r²SCAN+rVV10 run on C4H6EuN3O7 (space group P3_221, #154) finished: electron density of states mass = 8.1 m_e, effective density of conduction states at 300 K = 5.7e+20 per cm³, distance to the next conduction band of its spin = 0.01 eV, distance to the conduction bottom of the other spin = 0.10 eV, hole mass = 27 m_e, hole density of states mass = 8.6 m_e
DFT-r2SCAN run on yttrium(III) oxide (space group P2_1/m, #11) finished: electron density of states mass = 1.1 m_e, effective density of conduction states at 300 K = 2.8e+19 per cm³, distance to the next conduction band = 0.75 eV, hole mass = 1.5 m_e, hole density of states mass = 2.0 m_e, effective density of valence states at 300 K = 7.1e+19 per cm³
DFT-r2SCAN run on dialuminum triselenide (space group Pnma, #62) finished: electron density of states mass = 1.8 m_e, effective density of conduction states at 300 K = 6.1e+19 per cm³, distance to the next conduction band = 0.00 eV, hole mass = 1.4 m_e, hole density of states mass = 3.9 m_e, effective density of valence states at 300 K = 1.9e+20 per cm³
DFT-r2SCAN run on lanthanum sulfofluoride (space group P-6m2, #187) finished: electron density of states mass = 0.46 m_e, effective density of conduction states at 300 K = 7.8e+18 per cm³, distance to the next conduction band = 1.69 eV, hole mass = 1.4 m_e, hole density of states mass = 2.4 m_e, effective density of valence states at 300 K = 9.4e+19 per cm³
DFT-r2SCAN run on Li2GaAlSi2O8·2H2O (space group P2_1, #4) finished: electron density of states mass = 0.53 m_e, effective density of conduction states at 300 K = 9.7e+18 per cm³, distance to the next conduction band = 1.28 eV, hole mass = 31 m_e, hole density of states mass = 17 m_e, effective density of valence states at 300 K = 1.7e+21 per cm³
DFT-r2SCAN run on KTl2F8 (space group C2/m, #12) finished: electron density of states mass = 3.7 m_e, effective density of conduction states at 300 K = 1.8e+20 per cm³, distance to the next conduction band of its spin = 3.21 eV, distance to the conduction bottom of the other spin = 1.50 eV, hole mass = 3.4 m_e, hole density of states mass = 4.7 m_e
DFT-r2SCAN run on YVPt2Sn2 (space group Pmn2_1, #31) finished: electron density of states mass = 2.7 m_e, effective density of conduction states at 300 K = 1.1e+20 per cm³, distance to the next conduction band = 0.00 eV, hole mass = 1.4 m_e, hole density of states mass = 2.1 m_e, effective density of valence states at 300 K = 7.5e+19 per cm³
DFT-r2SCAN run on Li3ScSe3 (space group R-3, #148) finished: electron density of states mass = 6.9 m_e, effective density of conduction states at 300 K = 4.5e+20 per cm³, distance to the next conduction band = 0.01 eV, hole mass = 0.58 m_e, hole density of states mass = 0.83 m_e, effective density of valence states at 300 K = 1.9e+19 per cm³
r²SCAN+rVV10 run on Ag2BiInS4 (space group Pmn21) finished: electron density of states mass = 0.75 m_e, effective density of conduction states at 300 K = 1.6e+19 per cm³, distance to the next conduction band = 0.00 eV, hole mass = 0.98 m_e, hole density of states mass = 1.0 m_e, effective density of valence states at 300 K = 2.6e+19 per cm³
DFT-r2SCAN run on cubic yttrium oxide fluoride (space group F-43m, #216) finished: electron density of states mass = 4.4 m_e, effective density of conduction states at 300 K = 2.3e+20 per cm³, distance to the next conduction band = 1.78 eV, hole mass = 4.0 m_e, hole density of states mass = 23 m_e, effective density of valence states at 300 K = 2.8e+21 per cm³
r²SCAN+rVV10 run on NaCaNpCl6 (space group P-31c) finished: electron density of states mass = 32 m_e, effective density of conduction states at 300 K = 4.6e+21 per cm³, distance to the next conduction band of its spin = 0.00 eV, distance to the conduction bottom of the other spin = 0.83 eV, hole density of states mass = 23 m_e, effective density of valence states at 300 K = 2.9e+21 per cm³
DFT-r2SCAN run on CaSbO2Cl (space group Cmcm, #63) finished: electron density of states mass = 1.4 m_e, effective density of conduction states at 300 K = 4.3e+19 per cm³, distance to the next conduction band = 0.45 eV, hole mass = 2.1 m_e, hole density of states mass = 8.4 m_e, effective density of valence states at 300 K = 6.1e+20 per cm³